Simulation summary

Nb3O in R-3c
functional: DFT-r2SCAN
mean Bader charge (Nb): 0.47 e
mean Bader charge (O): -1.40 e

beta-silicon nitride, Zn replacing Si
functional: r2SCAN with HSE06 band edges
remark: further charges may be stable
zero phonon line (electron capture at charge -1): 4.04 eV
relaxation energy (electron capture at charge -1): 0.75 eV
mean phonon energy (electron capture at charge -1): 95 meV
lower bound on the Huang Rhys factor (electron capture at charge -1): 7.9
classical barrier to nonradiative capture (electron capture at charge -1): 3.61 eV
emission peak if radiative (electron capture at charge -1): 3.29 eV

cesium thallium zinc fluoride Cs2Tl2ZnF6 in No. 12
functional: r2SCAN shifted to the HSE06 gap
refractive index at long wavelengths: 1.63
electronic permittivity: 2.67
refractive index at 589 nm: 1.66
birefringence at long wavelengths: 0.015
birefringence at 589 nm: 0.012
Abbe number: 34

gold zinc germanide Au6Zn8Ge in No. 148
functional: DFT-r2SCAN
permittivity at 633 nm (ε1): -15
permittivity at 633 nm (ε2): 21

barium praseodymium zinc sulfide BaPr2ZnS5 in No. 140, 300 K
functional: DFT-r2SCAN
lattice thermal conductivity: 1.4 W/(m K)
isotopically pure lattice thermal conductivity: 1.4 W/(m K)
lattice thermal conductivity in 100 nm grains: 1.1 W/(m K)
lattice thermal diffusivity: 0.85 mm²/s
isochoric heat capacity: 1.62 MJ/(m³ K)
heat capacity weighted anharmonic linewidth percent of frequency: 3.7

GaSiTe in No. 166
functional: r2SCAN+rVV10
mean Bader basin volume (Ga): 18.3 Å³
mean Bader basin volume (Si): 22.2 Å³
mean Bader basin volume (Te): 39.3 Å³

NaGdW2O8 in I-4
functional: DFT-r2SCAN
magnetic moment: 0.58 μB/atom

Ca3Si5 in P-62m
functional: DFT-r2SCAN
remark: metallic, and in good metals electrons carry most of the heat
electronic thermal conductivity by Wiedemann Franz at 300 K: 10 W/(m K)
bulk over shear modulus: 1.28
longitudinal sound speed: 6.72 km/s
transverse sound speed: 4.15 km/s
mean sound speed: 4.58 km/s
Debye temperature: 484 K
minimum lattice thermal conductivity: 1.1 W/(m K)

molybdenum ruthenium platinum silicide Mo2RuPtSi2 in No. 26, (1+1) SL
functional: DFT-r2SCAN
mean distance from Pt to its 4 nearest neighbours: 2.428 Å

rubidium mercury fluoride RbHgF5 in No. 12
functional: DFT-r2SCAN
remark: may be too low, without LO-TO splitting
highest phonon frequency: 629 cm-1

TlSbSe2 in P-1
functional: DFT-HSE06
theoretical least direct gap: 1.38 eV
theoretical band gap with spin-orbit coupling: 1.26 eV
observed: TlSbSe2 (monoclinic, P21): band gap = 0.82 eV (single crystal)

calcium uranium phosphide CaUP2 in No. 166
functional: DFT-r2SCAN
magnetic moment: 0.00 μB/atom